Calculated properties

Compound & Symmetry & Theory & Result \\
\hline
CuC$_2$O$_4$·2H$_2$O & C2/m, #12 & r2SCAN+rVV10 & unit cell volume (Z = 2) 259.0 Å³ \\
K$_2$MgBr$_2$Cl$_2$ & I4/mmm, #139 & PET-MAD-S 1.6 (machine-learned potential) & volume of the unit cell (Z = 2) 405.5 Å³ \\